First-principles data

- Cs3Mn2SnBr9 (P-3m1, #164): r2SCAN+U+rVV10 energy separation to the next valence band of the same spin 1.05 eV